First-principles data

* CrCo2 (Immm, orthorhombic): PBEsol+DMFT γel 18.156 mJ/(mol K²)
* Ni3Al (I4/mmm): PBEsol+DMFT γel 16.184 mJ/(mol K²) [experimental value: Ni3Al (Pm-3m): Sommerfeld coefficient = 35.732 mJ/(mol K²)]
* PdBr3 (C2/m, monoclinic): PBEsol+DMFT γel 8.076 mJ/(mol K²)
* RuBi2 (Pnnm, orthorhombic): PBEsol+DMFT γel 2.001 mJ/(mol K²)